Calculated properties

AMSET without the carriers' screening of phonons (r2SCAN's bands fitted to HSE06's, without spin-orbit coupling) predicts that Bi2Te2S (R-3m) (temperature: 600, bands: hse06, carriers: electrons, doping: 19) has an n-type Seebeck coefficient S (10¹⁹ cm⁻³, 600 K, AMSET) of -144 μV/K, an n-type PF_max at 600 K calculated with AMSET of 5.0 μW/(cm K²), an n-type PF_max at 600 K (AMSET, best axis) of 6.5 μW/(cm K²), a thermoelectric power factor (PF) anisotropy ratio, best/worst axis, with electron doping optimised for the best axis (AMSET, T = 600 K) of 2.8 and a maximum n-type thermoelectric figure of merit at 600 K for an assumed κ_L of 0.22. AMSET without the carriers' screening of phonons (r2SCAN's bands fitted to HSE06's, with spin-orbit coupling) gives CdZnSb3As (P41) an n-type Seebeck coefficient S (10¹⁹ cm⁻³, 600 K, AMSET) of -154 μV/K, an electron POP scattering rate at 600 K (undoped crystal) of 12.5 per ps and a Fröhlich scattering fraction for electrons in the impurity-free crystal at 600 K of 93 %.